At the r²SCAN level, Be2TeSe (P-4m2) shows a magnetic moment of 0.00 μB per formula unit.